Simulation summary

tetragonal Pt₂InSn (P4/mmm)
functional: hybrid DFT (HSE06)
bulk modulus B: 148 GPa

cubic LaB₆ (Pm3̄m)
functional: r2SCAN, Reuss's bound at 300 K
bulk modulus B: 173 GPa
measured: bulk modulus 173 GPa (CaB6 type)

cubic YZr₃N₄ (Pm3̄m)
functional: DFT (r2SCAN)
bulk modulus B: 238 GPa

Ba10CoMo9O40 (I-4)
functional: r2SCAN+U
bulk modulus B: 64 GPa

hexagonal LiSnP (P6₃mc)
functional: r2SCAN+rVV10
bulk modulus B: 33 GPa

tetragonal ScTa₃Ag₄ (I4mm)
functional: hybrid DFT (HSE06)
bulk modulus B: 133 GPa

tetragonal La₂SnO (P4/nmm)
functional: r2SCAN+rVV10
bulk modulus B: 70 GPa

KCu2NbS4 (Ama2)
functional: DFT (r2SCAN)
bulk modulus B: 24 GPa

ZrCoNi (Imma)
functional: DFT (r2SCAN)
bulk modulus B: 165 GPa

rhombohedral Pb₃SnO₆ (R3̄)
functional: MACE-MPA-0 (machine-learned potential)
bulk modulus B: 93 GPa

Al7As5Sb2 (R3m)
functional: DFT (PBEsol)
bulk modulus B: 65 GPa

orthorhombic CsRbS₂ (Imm2)
functional: MACE-MPA-0 (machine-learned potential)
bulk modulus B: 15 GPa

orthorhombic Sc₂Co₂Si (Immm)
functional: DFT (r2SCAN)
bulk modulus B: 124 GPa

monoclinic Ba₂Nb₂O₇ (C2/m)
functional: DFT (r2SCAN)
bulk modulus B: 51 GPa

hexagonal Li₄IrAuIn₂ (P6̄m2)
functional: PET-MAD-S 1.6 (machine-learned potential)
bulk modulus B: 57 GPa

tetragonal CH₅B₉Br₅Cs (P4/nmm)
functional: r2SCAN+rVV10
bulk modulus B: 12 GPa

tetragonal BaSr₄Zn₅ (P4/mmm)
functional: DFT (r2SCAN)
bulk modulus B: 27 GPa

hexagonal LaPd₅ (P6/mmm)
functional: DFT (PBEsol)
bulk modulus B: 150 GPa

Pd3Se2 (R32)
functional: r2SCAN+rVV10
bulk modulus B: 105 GPa

orthorhombic DyPd₂Si (Pnma)
functional: DFT (r2SCAN)
bulk modulus B: 138 GPa

tetragonal Mg₄Ag₅In (P4/mmm)
functional: DFT (r2SCAN)
bulk modulus B: 71 GPa

C14H9BrOS (P21)
functional: r2SCAN+rVV10
bulk modulus B: 13 GPa

BaFeAl3 (Pm-3m)
functional: DFT (r2SCAN)
bulk modulus B: 57 GPa

cubic MgMnCr₄O₈ (F4̄3m)
functional: r2SCAN+U
bulk modulus B: 187 GPa

rhombohedral ScRh₄Al₃ (R3̄m), on the lattice of ScRh4Ga3
functional: MACE-MPA-0 (machine-learned potential)
bulk modulus B: 168 GPa

tetragonal TiAgAuIn (I4̄m2)
functional: DFT (r2SCAN)
bulk modulus B: 119 GPa

tetragonal Ti₂Pt₉Sn (P4/mmm)
functional: DFT (r2SCAN)
bulk modulus B: 241 GPa

orthorhombic LiAlCr₂V₂O₈ (C222₁)
functional: r2SCAN+U
bulk modulus B: 172 GPa

hexagonal Y₃Mg₃PdAu₂ (P6̄2m)
functional: DFT (r2SCAN)
bulk modulus B: 76 GPa

monoclinic Au₂ZnBi (P2₁/m)
functional: DFT (r2SCAN)
bulk modulus B: 90 GPa

orthorhombic BaSrAl₄O₈ (Imm2)
functional: DFT (r2SCAN)
bulk modulus B: 91 GPa

tetragonal Ca₂Ni₃GaSi₄ (P4̄m2)
functional: DFT (r2SCAN)
bulk modulus B: 113 GPa